## NbWMo2Si8 (P4/mmm)
r2SCAN-L results
density of states within about 0.4 eV of the Fermi level: 0.206 states/eV per atom

## hexagonal close-packed Re
revPBE results
bulk modulus: 359 GPa
experiment: bulk modulus 364.97 GPa (fourth-order Birch equation fit, zero pressure, shock-wave P-V fit)

## SrSn3Te4 (P4/mmm), electrons
r2SCAN with spin–orbit coupling results
remark: The undoped crystal's own electrons and holes change the coefficient by 10 μV/K or more up to 10¹⁹ per cm³ at 600 K and up to 10¹⁹ at 900 K, and the second set's often at heavier doping and lower temperature too. Those values, of which some even have their sign reversed, hang on the gap, and on giving electrons and holes the same relaxation time. r2SCAN usually makes a gap too narrow. HSE06 gives these bands a gap of 0.29 eV
Seebeck coefficient at 900 K (doping 1e+18 per cm³): 48 μV/K
Seebeck coefficient at 900 K (doping 1e+19 per cm³): -113 μV/K
Seebeck coefficient at 900 K (doping 1e+20 per cm³): -218 μV/K
Seebeck coefficient at 900 K (doping 1e+21 per cm³): -136 μV/K

## LiAg₅F₈ (C2, monoclinic)
HSE06 results
computed band gap: 1.42 eV

## V₄GaSn (P4/mmm, tetragonal), in the unit cell of V₄GaGe
SCAN results
density of states within about 0.2 eV of the Fermi level: 0.599 states/eV per atom

## SrPt₂InSi (P4/nmm, tetragonal)
r2SCAN results
formation energy: -0.94 eV per atom

## ilmenite NiTiO3 (R-3), +4.5% uniaxial strain along [1-100]
r2SCAN0 results
remark: not the ground state
largest spin moment on one atom: 1.770 μB
experiment: unstrained NiTiO3 (R-3): ordered moment 2.3 μB (for Ni, neutron diffraction)

## Sc₃Hf₂N₄ (P3̄m1, trigonal)
rev-vdW-DF2 results
formation energy: -1.85 eV per atom

## Sc2Zr2N3 (C2/m), (101) surface
r2SCAN results
work function: 2.95 eV

## Hf2TaGe6 (C222), (001) surface, 20.7 Å film
PET-OMAD-S (machine-learned potential) results
surface energy: 1.61 J/m²

## HF₃ (P2₁/m, monoclinic)
LDA results
remark: doubtful: it relaxed to a cell whose proportions differ from the given one's by over 8%
computed smallest direct gap: 2.064 eV

## In2GeS (R-3m)
PBEsol results
lowest optical phonon at the zone centre (negative if imaginary): 83.54 cm⁻¹